At the SevenNet-l3i5 (machine-learned potential) level, ruthenium cobalt nickel silicide (RuCo2NiSi8) (P4/mmm) shows a cell volume V of 161.6 Å³, a number of atoms in the cell of 12 and a volume per atom of 13.46 Å³.

At the GGA-PBEsol level, chromium aluminum tin carbide (Cr4AlSnC2) (P-6m2) shows a cell volume V (Z = 1) of 92.93 Å³ and a volume per atom of 11.62 Å³.

According to r²SCAN, strontium platinum arsenide (SrPtAs) (P6_3/mmc) has a cell volume V (6 atoms) of 142.0 Å³.

According to GGA-PBEsol, fcc copper has a cell volume V (4 atoms) of 45.47 Å³ and a volume per atom of 11.37 Å³.

At the r2SCAN+rVV10 level, cesium thallium oxide (CsTlO2) (R-3m) shows a cell volume V (hexagonal axes) of 216.7 Å³ and a number of atoms in the cell of 12.

According to GGA-PBE, NbSiC2 (P6_3mc) has a cell volume V of 99.46 Å³ and a number of formula units Z of 2.

At the r2SCAN+U level, iron tantalum vanadium oxide (FeTa2VO8) (P2) shows a cell volume V of 131.3 Å³ and a number of formula units Z of 1.

According to r²SCAN, ZrAu2 intermetallic (I4/mmm) has a cell volume V of 112.4 Å³, a number of formula units Z of 2 and a volume per atom of 18.74 Å³.